When RbEuP2O7 [R3m, #160] is calculated with r2SCAN meta-GGA, the E_f is -2.7 eV per atom. We ran r2SCAN meta-GGA on samarium digermanate [P21/c, #14] and found that its E_f is -2.8 eV per atom. When Na2Mg(PO4)F [Pbcn, #60] is calculated with r2SCAN meta-GGA, the E_f is -2.8 eV per atom. When strontium yttrate [Pnma, #62] is calculated with HSE06 hybrid DFT, the E_f is -3.4 eV per atom. When K2Pd3S4 [Fddd, #70] is calculated with r²SCAN+rVV10, the E_f is -0.8 eV per atom. When FrUTaO6 [P41, #76] (NSP calculation) is calculated with r2SCAN meta-GGA, the E_f is -3.1 eV per atom. When LiTl2BiF6 [Fm-3m, #225] is calculated with r2SCAN meta-GGA, the E_f is -2.4 eV per atom. When ordered Si1.5Ge1.5N4 [Pm, #6] is calculated with PBE+D3(BJ) (remark: doubtful: it includes the strain energy of another functional's geometry), the E_f is -0.6 eV per atom. When YScGa2N4 [P4mm, #99] is calculated with SCAN (remark: doubtful: it includes the strain energy of another functional's geometry), the E_f is -1.0 eV per atom. When Rb5Mo6As3S3 [P-6m2, #187] (NSP calculation) is calculated with r²SCAN+rVV10, the E_f is -0.6 eV per atom. When PbVO4 [P-3] is calculated with r2SCAN meta-GGA, the E_f is -1.9 eV per atom. When UNiAs2 [P4/nmm, #129] is calculated with r2SCAN meta-GGA, the E_f is -0.8 eV per atom. When GdFe2H6 [F-43m, #216] is calculated with r2SCAN meta-GGA, the E_f is -0.2 eV per atom. We ran DFT (PBE) on LuIrTe [F-43m, #216] and found that its E_f is -0.8 eV per atom. We ran r²SCAN+rVV10 on Zn4SCl6 [F-43m, #216] and found that its E_f is -1.3 eV per atom. We ran r²SCAN+rVV10 on HfGeTe4 [Pmn21, #31] and found that its E_f is -0.5 eV per atom. We ran r²SCAN+rVV10 on CsAgSi2Cl6 [Fm-3m, #225] and found that its E_f is -0.9 eV per atom. When CaHf2TaHg2 [P4/mmm, #123] is calculated with r2SCAN meta-GGA, the E_f is -0.2 eV per atom. We ran r2SCAN meta-GGA on CaMg2Ni2 [I4/mmm] and found that its E_f is 0.0 eV per atom. When TaNbVN3 [Amm2, #38] is calculated with DFT (PBEsol), the E_f is -1.3 eV per atom. We ran r2SCAN meta-GGA on CoGa4 [I4/mmm, #139] and found that its E_f is 0.0 eV per atom. When Ta2NbBi [I4/mmm, #139] is calculated with r²SCAN+rVV10, the E_f is 0.0 eV per atom. When Ga(NH2)I2 [P212121, #19] is calculated with r2SCAN meta-GGA, the E_f is -0.6 eV per atom. We ran r²SCAN+rVV10 on Cs2S2O3·H2O [C2/m, #12] and found that its E_f is -1.5 eV per atom. When potassium nitrite [P21/c, #14] is calculated with r2SCAN meta-GGA, the E_f is -1.0 eV per atom. Experimentally, KNO2 (rhombic) has a formation enthalpy of -88.39 kcal/mol, or -0.9582 eV/atom (298 K). When Si2PF11 [P3m1, #156] is calculated with r²SCAN+rVV10, the E_f is -3.1 eV per atom. We ran r²SCAN+rVV10 on CsAu2Cd2 [I4/mmm, #139] and found that its E_f is -0.2 eV per atom. When double perovskite Ca2LuNbO6 is calculated with DFT (PBE), the E_f is -3.1 eV per atom. When Na2BaGeTe4 [I-42m, #121] is calculated with r²SCAN+rVV10, the E_f is -1.0 eV per atom. When Nb2CAs MAX phase [P63/mmc] is calculated with DFT (PBE), the E_f is -0.7 eV per atom. We ran r²SCAN+rVV10 on PuOI [P4/nmm, #129] and found that its E_f is -2.7 eV per atom. We ran r²SCAN+rVV10 on strontium orthoborate [R-3c, #167] and found that its E_f is -3.1 eV per atom.